DFT results

CsLiAg2Po2 (space group C2/m, no. 12); r2SCAN+rVV10; net magnetic moment: 0.00 μB/atom
La3PbH (space group Pm-3m, no. 221); PBEsol with the coupling to phonons; Sommerfeld coefficient γ: 39.78 mJ/(mol K²)